Ba2Fe3O8 (P-1) by r2SCAN+U and HSE06 → highest polar longitudinal frequency 723 cm-1